Computed values

Calculations on V2P3O12 in P-1 with r2SCAN+U yield an elastic constant (C11) of 144 GPa, an elastic constant (C12) of 10.4 GPa, an elastic constant (C13) of 46.9 GPa, an elastic constant (C22) of 133 GPa, an elastic constant (C23) of 43.7 GPa and an elastic constant (C33) of 86.5 GPa.

Calculations on CaFe(NO)(CN)5·4H2O in P-1 with r2SCAN+rVV10 yield an elastic constant (C24) of -0.2 GPa, an elastic constant (C25) of -1.6 GPa, an elastic constant (C26) of -5.2 GPa, an elastic constant (C34) of 0.7 GPa, an elastic constant (C35) of 0.1 GPa and an elastic constant (C36) of -0.7 GPa.

With r2SCAN+U, we obtain for Fe2SiO4 in Pnma an elastic constant (C44) of 34.2 GPa, an elastic constant (C55) of 58.8 GPa and an elastic constant (C66) of 24.8 GPa.

Calculations on SnHfF6 in P2/c with r2SCAN+rVV10 yield an elastic constant (C44) of 19.2 GPa, an elastic constant (C55) of 36.1 GPa, an elastic constant (C66) of 30.7 GPa, an elastic constant (C15) of -2.6 GPa, an elastic constant (C25) of -0.2 GPa and an elastic constant (C35) of -14.2 GPa.

Calculations on RhMn2Se4 in Cm with r²SCAN yield an elastic constant (C46) of -0.1 GPa.

Calculations on SnGe2Te2Se in Cmc21 with r2SCAN+rVV10 (remark: elastically unstable) yield an elastic constant (C44) of -1.2 GPa, an elastic constant (C55) of 9.5 GPa and an elastic constant (C66) of -5.0 GPa.

Calculations on NbTaCuTe4 in Pm with r²SCAN yield an elastic constant (C44) of 36.7 GPa, an elastic constant (C55) of 23.8 GPa, an elastic constant (C66) of 39.5 GPa, an elastic constant (C15) of 3.0 GPa, an elastic constant (C25) of -3.7 GPa and an elastic constant (C35) of -6.1 GPa.

Calculations on NbAsSe5 in P21/m with r2SCAN+rVV10 yield an elastic constant (C44) of 17.0 GPa, an elastic constant (C55) of 14.4 GPa, an elastic constant (C66) of 18.7 GPa, an elastic constant (C15) of 2.2 GPa, an elastic constant (C25) of -1.4 GPa and an elastic constant (C35) of 4.7 GPa.

With r²SCAN, we obtain for Pd4LaTe2 in P42/mnm an elastic constant (C11) of 139 GPa, an elastic constant (C12) of 101 GPa, an elastic constant (C13) of 93.7 GPa, an elastic constant (C33) of 169 GPa, an elastic constant (C44) of 35.5 GPa and an elastic constant (C66) of 35.5 GPa.

Calculations on RhRuSrP2 in I-4m2 with r²SCAN yield an elastic constant (C11) of 239 GPa, an elastic constant (C12) of 96.6 GPa, an elastic constant (C13) of 51.0 GPa, an elastic constant (C33) of 110 GPa, an elastic constant (C44) of 20.9 GPa and an elastic constant (C66) of 124 GPa.

Calculations on Ti2CuGa3 in Cm with r²SCAN yield an elastic constant (C11) of 237 GPa, an elastic constant (C12) of 95.0 GPa, an elastic constant (C13) of 54.0 GPa, an elastic constant (C22) of 242 GPa, an elastic constant (C23) of 88.9 GPa and an elastic constant (C33) of 223 GPa.

Calculations on TiIn2NiO6 in R3 with r2SCAN+U yield an elastic constant (C11) of 315 GPa, an elastic constant (C12) of 158 GPa, an elastic constant (C13) of 114 GPa, an elastic constant (C33) of 231 GPa, an elastic constant (C44) of 72.1 GPa and an elastic constant (C14) of 10.1 GPa.

Calculations on SrB2S4 in R-3 with r²SCAN yield an elastic constant (C15) of 1.0 GPa.

With r²SCAN, we obtain for CoFeP6 in C2/m an elastic constant (C44) of 116 GPa, an elastic constant (C55) of 117 GPa, an elastic constant (C66) of 112 GPa, an elastic constant (C15) of -2.9 GPa, an elastic constant (C25) of 1.3 GPa and an elastic constant (C35) of 1.2 GPa.

Calculations on Ru3Co3Ta2 in Pmmm with r²SCAN yield an elastic constant (C44) of 155 GPa, an elastic constant (C55) of 171 GPa and an elastic constant (C66) of 173 GPa.

Calculations on Sc3NiSi3 in C2/m with r²SCAN yield an elastic constant (C46) of 8.1 GPa.